Simulation summary

Bi₃SbS₆ (space group #11) by r²SCAN+rVV10 → enthalpy of formation -0.39 eV/atom
CsCl-type RbBr (space group #221) by r²SCAN+rVV10 → calculated band gap Eg 4.89 eV [experimental value: RbBr (Fm-3m): band gap = 7.7 eV (single crystal)]
Ga₃Pd₄Mg (space group #146) by DFT (r2SCAN) → cell volume per atom 15.0 Å^3/atom
NiAu₂(NH₃)₂(CN)₄ (space group #15) by r²SCAN+rVV10 → ⟨V_Bader⟩(Ni) 8.7 Å³, ⟨V_Bader⟩(Au) 27.6 Å³, ⟨V_Bader⟩(C) 11.6 Å³, ⟨V_Bader⟩(N) 17.5 Å³, ⟨V_Bader⟩(H) 4.2 Å³
Al₃Ru₄W (space group #139) by hybrid DFT (HSE06) → K0 261 GPa
TiMn₂O₆ (space group #162), (0001) face, top layer a half-occupied layer of Ti, then 3 O, from the bulk band edges by hybrid DFT (HSE06) → surface IP 9.52 eV
WSc₂Ba₃O₉ (space group #164) by DFT (r2SCAN) → lowest optical-branch frequency at the BZ center (negative for an imaginary mode) 96.79 cm^-1, mean κ_lat (T = 300 K) 5.202 W/(m K), basal-plane (⊥ c) lattice thermal conductivity at T = 300 K 5.167 W/(m K), κph ∥ c at 300 K 5.271 W/(m K), isotropic average of the lattice thermal conductivity tensor at 300 K in the absence of isotopic disorder 5.215 W/(m K)
Os₂Ba₆N₆O (space group #148), neutral O self-interstitial, 30-atom cell by DFT (r2SCAN) → N(E) within ~0.4 eV of EF 0.334 states/eV per atom, highest spin moment of any atom 0.422 μB
HfNi₂GeO₆ (space group #146), at 600 K by r²SCAN+U → κL 5.3 W/(m K), isotopically pure κph 5.4 W/(m K), lattice thermal conductivity at a grain size of 100 nm 3.6 W/(m K), lattice thermal diffusivity (D_lat) 1.4 mm²/s, constant-volume volumetric heat capacity ρc_v 3.71 MJ/(m³ K), heat-capacity-weighted anharmonic phonon linewidth as a percentage of frequency 3.6
Cu₃Ni₂ (space group #12) by EAM (force field) (remark: without LO-TO splitting) → maximum zone-center phonon frequency (no LO-TO splitting) 267 cm^-1
amorphous B57Ca18Si16Al9 oxide by r²SCAN+rVV10 (remark: a learned potential made the glass) → longitudinal wave velocity 5.39 km/s, shear wave speed 2.90 km/s
Ir₁₂Sr₂Si₇ (space group #174) by DFT (r2SCAN) → Sr 4d partial density of states at the Fermi level per eV per Sr atom 0.21, Ir 5d partial density of states at the Fermi level per eV per Ir atom 0.45, Si 3p partial density of states at the Fermi level per eV per Si atom 0.17
PtCoB (space group #43) by DFT (r2SCAN) → Co 3d partial density of states at the Fermi level per eV per Co atom 0.91, Pt 5d partial density of states at the Fermi level per eV per Pt atom 0.35, B 2p partial density of states at the Fermi level per eV per B atom 0.14
Ga₂AuCuS₄ (space group #82) by r²SCAN + SOC (remark: The undoped crystal's own electrons and holes change the coefficient by 10 μV/K or more up to 10¹⁹ per cm³ at 900 K, and the second set's often at heavier doping and lower temperature too. Those values hang on the gap, and on giving electrons and holes the same relaxation time. r2SCAN usually makes a gap too narrow. HSE06 gives these bands a gap of 1.59 eV) → Seebeck coefficient at zero doping and 600 K with 1/τ(E) ∝ DOS(E) -631 μV K⁻¹, Seebeck coefficient at zero doping and 900 K with 1/τ(E) ∝ DOS(E) -404 μV K⁻¹
CuH₈C₁₀O₄F₆ (space group #2) by r²SCAN+rVV10 → effective density of states in the valence band at 300 K 1.3e+21 cm^-3, separation of the two highest valence bands in the VBM spin channel 0.49 eV, energy spacing ΔE between the α- and β-spin valence-band tops 0.33 eV
ThAuSi (space group P-6m2), (0001) surface, ending in half a plane of Th over AuSi by DFT (r2SCAN) → Th surface-atom displacement along the outward normal, referenced to the slab center -0.39 Å
BaMo₄O₁₆P₂ (space group #121), Y substituting for Ba by r²SCAN with HSE06 band edges (remark: further charges may be stable) → E(0/+) - E_VBM 1.64 eV, E_CBM - E(0/+) 1.57 eV
NbRbO₃ (space group #99), C substituting for O, site 2c at 0.5 0 0.6 by r²SCAN with HSE06 band edges → number of singly occupied orbitals in the +4 charge state 0.00, number of singly occupied orbitals in the +3 charge state 1, number of singly occupied orbitals in the +2 charge state 0.00, number of singly occupied orbitals in the +1 charge state 1, number of singly occupied orbitals in the 0 charge state 0.00, number of singly occupied orbitals in the -1 charge state 1
Cr₂LiP₅O₁₆ (space group #7) by r²SCAN+U → calculated band gap Eg 3.41 eV
TiULaO₆ (space group #163) by r²SCAN+U shifted to the HSE06 gap → n⊥c (λ = 589 nm) 2.19, c-axis refractive index at 589 nm 2.02
C₂₀H₁₂N₆O₂ (space group #14) by r²SCAN+rVV10 → hole mass along the b-axis 1.0 m_0, a-axis hole effective mass 1.7 m_0
FeYF₆ (space group #225) by r²SCAN+U → me* 28.00 m_0
AlIn₃P₃Sb (space group #25) by revTPSS → cell volume per atom 26.6 Å^3/atom
Mn₆LaGe₆ (space group #38) by DFT (r2SCAN) → 5d orbital population per La atom (occupied states) 2.6, occupied La 5d band centre relative to EF -3.25 eV, 4f orbital population per La atom (occupied states) 0.2, occupied La 4f band centre relative to EF -2.09 eV, 3d orbital population per Mn atom (occupied states) 5.7, occupied Mn 3d band centre relative to EF -2.95 eV